First-principles data

compound	space group	functional	formation energy [eV per atom]
Ta2Mo2O11	P-1	HSEsol	-2.42